DFT results

Calculations on sillenite-type Bi₁₂GeO₂₀ with r²SCAN yield a maximum e33 over all directions of 1.25 C m⁻², a maximum longitudinal piezoelectric coefficient d33* of 24.7 pC/N, a largest shear component of the piezoelectric strain tensor of 42.8 pC/N, a magnitude of the hydrostatic piezoelectric coefficient dh of 0.0 pC/N, a highest longitudinal piezoelectric coefficient g of 65.4 mV m/N and a maximum thickness-mode electromechanical coupling coefficient k_t² of 4.7 %.
Calculations on potassium thioarsenite in P2₁3 with r2SCAN+rVV10 and r2SCAN yield a maximum e33 over all directions of 0.01 C m⁻², a maximum longitudinal piezoelectric coefficient d33* of 0.7 pC/N, a largest shear component of the piezoelectric strain tensor of 1.3 pC/N, a magnitude of the hydrostatic piezoelectric coefficient dh of 0.0 pC/N, a highest longitudinal piezoelectric coefficient g of 10.5 mV m/N and a maximum thickness-mode electromechanical coupling coefficient k_t² of 0.0 %.
With r2SCAN+rVV10 and HSE06, we obtain for AgVP₂Se₆ in P1 a maximum e33 over all directions of 0.19 C m⁻², a maximum longitudinal piezoelectric coefficient d33* of 3.2 pC/N, a largest shear component of the piezoelectric strain tensor of 6.0 pC/N, a magnitude of the hydrostatic piezoelectric coefficient dh of 1.4 pC/N, a highest longitudinal piezoelectric coefficient g of 30.1 mV m/N and a maximum thickness-mode electromechanical coupling coefficient k_t² of 0.4 %.
Calculations on Mg₃CdSe₄ in P4̄3m with r2SCAN+rVV10 and r2SCAN yield a maximum e33 over all directions of 0.28 C m⁻², a maximum longitudinal piezoelectric coefficient d33* of 5.7 pC/N, a largest shear component of the piezoelectric strain tensor of 9.8 pC/N, a magnitude of the hydrostatic piezoelectric coefficient dh of 0.0 pC/N, a highest longitudinal piezoelectric coefficient g of 84.8 mV m/N and a maximum thickness-mode electromechanical coupling coefficient k_t² of 1.4 %.
With r2SCAN+rVV10 and r2SCAN, we obtain for BaCu2SnSeS3 in P1 a maximum e33 over all directions of 0.35 C m⁻², a maximum longitudinal piezoelectric coefficient d33* of 7.8 pC/N, a largest shear component of the piezoelectric strain tensor of 17.1 pC/N, a magnitude of the hydrostatic piezoelectric coefficient dh of 1.7 pC/N, a highest longitudinal piezoelectric coefficient g of 83.7 mV m/N and a maximum thickness-mode electromechanical coupling coefficient k_t² of 1.4 %.
With r2SCAN+rVV10 and r2SCAN, we obtain for CuIn₅Te₈ in P4̄2m a maximum e33 over all directions of 0.18 C m⁻², a maximum longitudinal piezoelectric coefficient d33* of 4.0 pC/N, a largest shear component of the piezoelectric strain tensor of 7.2 pC/N, a magnitude of the hydrostatic piezoelectric coefficient dh of 0.0 pC/N, a highest longitudinal piezoelectric coefficient g of 34.7 mV m/N and a maximum thickness-mode electromechanical coupling coefficient k_t² of 0.5 %.
Calculations on Cu₃TaTe₃Se in R3m with r2SCAN+rVV10 and r2SCAN yield a maximum e33 over all directions of 0.18 C m⁻², a maximum longitudinal piezoelectric coefficient d33* of 3.2 pC/N, a largest shear component of the piezoelectric strain tensor of 4.4 pC/N, a magnitude of the hydrostatic piezoelectric coefficient dh of 1.6 pC/N, a highest longitudinal piezoelectric coefficient g of 43.2 mV m/N and a maximum thickness-mode electromechanical coupling coefficient k_t² of 0.6 %.
Calculations on Ba₂MgAs₂ in Cmc2₁ with r2SCAN+rVV10 and r2SCAN yield a maximum e33 over all directions of 0.40 C m⁻², a maximum longitudinal piezoelectric coefficient d33* of 13.1 pC/N, a largest shear component of the piezoelectric strain tensor of 22.9 pC/N, a magnitude of the hydrostatic piezoelectric coefficient dh of 0.8 pC/N, a highest longitudinal piezoelectric coefficient g of 90.1 mV m/N and a maximum thickness-mode electromechanical coupling coefficient k_t² of 2.0 %.
Calculations on Sr₂YCu₂FeO₇ in Ima2 with r2SCAN+U and HSE06 yield a maximum e33 over all directions of 0.60 C m⁻², a maximum longitudinal piezoelectric coefficient d33* of 2.9 pC/N, a largest shear component of the piezoelectric strain tensor of 4.7 pC/N, a magnitude of the hydrostatic piezoelectric coefficient dh of 0.8 pC/N, a highest longitudinal piezoelectric coefficient g of 19.2 mV m/N and a maximum thickness-mode electromechanical coupling coefficient k_t² of 0.9 %.
With r2SCAN+rVV10 and r2SCAN, we obtain for Te₂SO₇ in Pmn2₁ a maximum e33 over all directions of 1.36 C m⁻², a maximum longitudinal piezoelectric coefficient d33* of 36.1 pC/N, a largest shear component of the piezoelectric strain tensor of 37.4 pC/N, a magnitude of the hydrostatic piezoelectric coefficient dh of 32.0 pC/N, a highest longitudinal piezoelectric coefficient g of 211 mV m/N and a maximum thickness-mode electromechanical coupling coefficient k_t² of 26.8 %.
Calculations on melilite-type Er₂Be₂GeO₇ with r²SCAN yield a maximum e33 over all directions of 0.30 C m⁻², a maximum longitudinal piezoelectric coefficient d33* of 1.8 pC/N, a largest shear component of the piezoelectric strain tensor of 3.7 pC/N, a magnitude of the hydrostatic piezoelectric coefficient dh of 0.0 pC/N, a highest longitudinal piezoelectric coefficient g of 16.2 mV m/N and a maximum thickness-mode electromechanical coupling coefficient k_t² of 0.3 %.
With r2SCAN+rVV10 and r2SCAN, we obtain for Ga₂TeSe₂ in Cc a maximum e33 over all directions of 0.29 C m⁻², a maximum longitudinal piezoelectric coefficient d33* of 4.7 pC/N, a largest shear component of the piezoelectric strain tensor of 8.4 pC/N, a magnitude of the hydrostatic piezoelectric coefficient dh of 3.7 pC/N, a highest longitudinal piezoelectric coefficient g of 50.2 mV m/N and a maximum thickness-mode electromechanical coupling coefficient k_t² of 1.0 %.
With r²SCAN, we obtain for CaLaMgTaO₆ in Pc a maximum e33 over all directions of 0.21 C m⁻², a maximum longitudinal piezoelectric coefficient d33* of 1.5 pC/N, a largest shear component of the piezoelectric strain tensor of 2.5 pC/N, a magnitude of the hydrostatic piezoelectric coefficient dh of 0.6 pC/N, a highest longitudinal piezoelectric coefficient g of 7.1 mV m/N and a maximum thickness-mode electromechanical coupling coefficient k_t² of 0.1 %.
With r²SCAN, we obtain for Na₄MgGe₂Se₆ in C2 a maximum e33 over all directions of 0.06 C m⁻², a maximum longitudinal piezoelectric coefficient d33* of 1.7 pC/N, a largest shear component of the piezoelectric strain tensor of 3.7 pC/N, a magnitude of the hydrostatic piezoelectric coefficient dh of 0.2 pC/N, a highest longitudinal piezoelectric coefficient g of 17.0 mV m/N and a maximum thickness-mode electromechanical coupling coefficient k_t² of 0.1 %.
Calculations on YIn(AsO₄)₂ in I4̄m2 with r²SCAN yield a maximum e33 over all directions of 0.07 C m⁻², a maximum longitudinal piezoelectric coefficient d33* of 0.5 pC/N, a largest shear component of the piezoelectric strain tensor of 1.0 pC/N, a magnitude of the hydrostatic piezoelectric coefficient dh of 0.0 pC/N, a highest longitudinal piezoelectric coefficient g of 5.2 mV m/N and a maximum thickness-mode electromechanical coupling coefficient k_t² of 0.0 %.
With r2SCAN+rVV10 and r2SCAN, we obtain for gallium(II) telluride in R3m a maximum e33 over all directions of 0.13 C m⁻², a maximum longitudinal piezoelectric coefficient d33* of 2.5 pC/N, a largest shear component of the piezoelectric strain tensor of 4.8 pC/N, a magnitude of the hydrostatic piezoelectric coefficient dh of 1.9 pC/N, a highest longitudinal piezoelectric coefficient g of 34.5 mV m/N and a maximum thickness-mode electromechanical coupling coefficient k_t² of 0.2 %.